## rankinite (tricalcium disilicate), B atom occupying a Si lattice site (BSi)
r2SCAN, against HSE06's band edges results
E_C − E_D: 5.09 eV
photon energy ħω_max at the maximum of the defect emission band: 2.79 eV
classical capture barrier: 1.24 eV

## Cr4AlC2P [P-6m2]
r2SCAN results
electric field gradient V_zz at P: -4.95 ×10²¹ V/m²
EFG asymmetry (P): 0.25